DFT results

Crystal & Symmetry & Case & Method & Remark & Result & experiment \\
\hline
cubic TcNb & #221 & (211) facet & r2SCAN meta-GGA & - & work function 3.79 eV & - \\
rhombohedral Rb₂HgSe₂O₆ & #166 & - & r2SCAN meta-GGA & - & bulk modulus 46 GPa & - \\
trigonal TiSe₂O₆ & #147 & - & r2SCAN+rVV10 & - & static dielectric constant 20.6 & - \\
monoclinic PdNiLa₂I & #8 & - & r2SCAN meta-GGA & - & volume 28.2 Å³/atom & - \\
orthorhombic Ti₂O₃F & #38 & - & r2SCANh & - & volume 10.9 Å³/atom & - \\
ReWS₄ & - & two-dimensional crystal & DFT (PBE) & - & lattice constant a 3.154 Å; lattice constant b 5.548 Å; mean distance to the nearest neighbour 2.399 Å; height between the outermost atoms 3.271 Å & - \\
Rb7LiC48Cl8 & Pm & - & r2SCAN+rVV10 & - & shear modulus 57 GPa; Young's modulus 139 GPa & - \\
tetragonal MnMgTe₂ & #129 & - & r2SCAN meta-GGA & - & density 4.84 g/cm³; energy above competing phases 75 meV/atom; cohesive energy 3.12 eV/atom & - \\
rhombohedral IrTe₆Cl₃ & #167 & - & r2SCAN+D4 & - & magnetic moment 0.00 μB/atom & - \\
orthorhombic NaAg(NO₂)₂ (silver sodium nitrite) & #43 & gap: HSE06, wavelength: 589, thickness: 500 & r2SCAN with independent particles and HSE06's gap, where absorption reaches 1 per μm & by direct transitions alone, 0.15 eV above the indirect gap & photon energy at which absorption reaches 1 per μm 3.94 eV & - \\
hexagonal TaSiC₂ & #187 & - & DFT (PBEsol) & - & formation energy 0.30 eV/atom & - \\
beta-strontium cyanamide & - & - & r2SCAN meta-GGA & - & formation energy -0.98 eV/atom & SrCN2 (phase not stated): formation enthalpy -72.5 kcal/mol (298 K) \\
shandite-type In₂Ni₃S₂ & - & - & r2SCAN meta-GGA & - & plasma energy in r2SCAN 3.25 eV; resistivity at 300 K of a square wire 8 nm wide in r2SCAN 39.7 μΩ cm; phonon-limited resistivity at 77 K by Ziman's formula in r2SCAN 3.78 μΩ cm; rise of the phonon-limited resistivity with temperature at 300 K in r2SCAN 0.38 % per K; Drude lifetime of the electrons at 300 K 18.4 fs; ratio of the highest to the lowest resistivity by direction in r2SCAN 2.27 & - \\
BaYAgTe3 & Cmcm & - & HSE06 hybrid DFT & - & theoretical least direct gap 1.68 eV & - \\
tetragonal In₂Tl₂Sr & #139 & wavelength: 300, thickness: 10 & PBEsol, from the optical spectrum & - & plasma energy of the free electrons 4.83 eV & - \\
orthorhombic Sc₄BiO₄Br & #74 & - & r2SCAN meta-GGA & - & magnetic moment 0.00 μB/atom & - \\
Li2HgSn & Fm-3m & - & anisotropic Eliashberg theory in PBEsol & - & superconducting temperature by anisotropic Eliashberg theory 3.4 K & - \\
1T-niobium disulfide & - & two-dimensional crystal, 3 layers thick & PBE+D3(BJ) & - & cleavage energy 0.64 J/m2 & - \\
trigonal Gd₂O₂Se (gadolinium oxyselenide) & #164 & - & r2SCAN meta-GGA & - & density 7.83 g/cm³; energy above competing phases -105 meV/atom; cohesive energy 6.59 eV/atom & - \\
Li6HfTi2N6 & P-3 & - & r2SCAN meta-GGA & - & volume 9.3 Å³/atom & - \\
rock salt zirconium carbide & #225 & ε_biax = +3% in the (001) plane, all other strains zero & PET-OMAD-S (machine-learned potential) & - & lowest optical phonon at the zone centre (negative if imaginary) 318.9 cm⁻¹ & - \\
hexagonal In₂SrP₂ & #194 & - & r2SCAN meta-GGA & - & electron effective mass 0.11 m_e & - \\
trigonal Al₃CuCo & #156 & - & EAM (force field) & - & shear modulus (Hill average) 15.72 GPa; Young's modulus (Hill average) 44.56 GPa; elastic constant C11 113.2 GPa; elastic constant C12 97.31 GPa; elastic constant C13 64.93 GPa; elastic constant C33 128.4 GPa & - \\
HfNiGe & F-43m & on the lattice of HfNiSn & DFT (PBEsol) & - & mean distance to the nearest neighbour 2.613 Å; mean distance from the Ge site to its 4 nearest neighbours 2.613 Å & - \\